Calculated properties

At the GLLB-SC level, trigonal InGa2N3 (space group P3m1) (on the lattice of InAl2N3) shows a computed bandgap of 1.47 eV.
According to r2SCAN meta-GGA, rhombohedral ScTaC2 (space group R-3m) has an enthalpy of formation of -0.83 eV atom⁻¹.
According to r2SCAN+rVV10, RbSrI3 (space group R-3c) has a volume of 48.0 Å3/atom.
At the r2SCAN meta-GGA level, rhombohedral Eu2YbAs2 (space group R-3) shows a volume of 28.0 Å3/atom.
At the r2SCAN meta-GGA level, monoclinic TiBrCl (space group C2/m) shows an enthalpy of formation of -1.58 eV atom⁻¹.
Measurements on PbI2 (2H, P-3m1) find an electronic permittivity of 6.1 (in the basal plane). At the r2SCAN meta-GGA level, tetragonal PbI2 (space group P42/nmc) shows an electronic contribution to the dielectric constant from r2SCAN of 6.33.
According to r2SCAN meta-GGA, tetragonal EuPdH2 (space group P4/mmm) has a compression modulus of 80 GPa.
According to GGA-PBEsol, tetragonal Mo2IrCu (space group P4mm) (remark: without LO-TO splitting) has a top zone-centre optical mode of 217 cm^-1.
According to r2SCAN meta-GGA, triclinic Mn3S4 (space group P-1) has a magnetic moment of 0.00 μB/atom.
At the r2SCAN+rVV10 level, monoclinic RaAc2Te3S3 (space group C2/m) shows a ρ of 7.05 g/cm³, a decomposition energy ΔEd (compound minus competing phases) of 14 meV/atom, a cohesive energy of 4.79 eV atom⁻¹ and an electronic density of states at the Fermi level N(EF) of 0.11 per eV per atom.
At the r2SCAN meta-GGA level, trigonal Ti3Re2Ni (space group P-3m1) (remark: the magnetic order is undecided) shows a maximum magnetic moment on an individual atom of 0.24 μ_B, a magnetization of 0.03 T, a magnitude of the spin polarization at the Fermi level of 45 % and an energy of the lowest non-ferromagnetic order relative to the ferromagnetic state of 0.5 meV per magnetic atom.
According to r2SCAN+rVV10, orthorhombic Ba2Hg3 (space group Immm) has a volume of 33.2 Å3/atom.
At the r2SCAN meta-GGA level, ScTiN2 (space group R-3m) shows a ρ of 4.86 g/cm³, a cohesive energy of 6.63 eV atom⁻¹ and an electronic density of states at the Fermi level N(EF) of 0.248 per eV per atom.
At the PET-OMat-S (machine-learned potential) level, tetragonal NiAgRh2 (space group I4/mmm) shows a lowest zone-center optical phonon frequency (negative if imaginary) of 142.9 cm^-1.
According to DFT-LDA, rhombohedral LiAgF6 (space group R-3) has a volume of 10.8 Å3/atom.
At the EAM (force field) level, gamma-TiAl (space group P4/mmm) (+3% biaxial strain in the (001) plane, other dimensions held) shows an E_strain of 24.88 meV/atom and a ⟨σ∥⟩ (tension positive) of 7.141 GPa.
At the r2SCAN meta-GGA level, SnNb2O6 (space group C2/c) shows an enthalpy of formation of -2.59 eV atom⁻¹.
According to r2SCAN meta-GGA, rhombohedral Sr3NiIrO6 (space group R-3c) (remark: the magnetic order is undecided) has a magnetic moment of 0.27 μB/atom.
At the r2SCAN meta-GGA level, tetragonal La2FeSb4 (space group P-421m) shows a magnetic moment of 0.00 μB/atom.
According to GGA-PBEsol, hexagonal SrSb (space group P-62m) has a shear modulus (VRH average) of 20.31 GPa, a Hill-averaged Young's modulus of 51.11 GPa, a second-order elastic constant C11 of 63.30 GPa, a second-order elastic constant C12 of 29.79 GPa, a second-order elastic constant C44 of 23.82 GPa and a Voigt-Reuss-Hill Poisson ratio ν_VRH of 0.258.
At the r2SCAN meta-GGA level, tetragonal ThPt3B (space group P4mm) shows a ρ of 16.50 g/cm³, a cohesive energy of 6.83 eV atom⁻¹ and an electronic density of states at the Fermi level N(EF) of 0.51 per eV per atom.
According to r2SCAN meta-GGA, monoclinic AgAu(CN)4 (space group P2/c) has a magnetic moment of 0.00 μB/atom.
According to r2SCAN meta-GGA, Zn2Ga (space group P-6m2) has a ρ of 7.16 g/cm³, a decomposition energy ΔEd (compound minus competing phases) of 77 meV/atom, a cohesive energy of 1.84 eV atom⁻¹ and an electronic density of states at the Fermi level N(EF) of 0.22 per eV per atom.
According to GGA-PBEsol, ZrOs (space group Pm-3m) (remark: doubtful) has a mean Fermi velocity ⟨vF⟩ of 7.247 10⁵ m/s.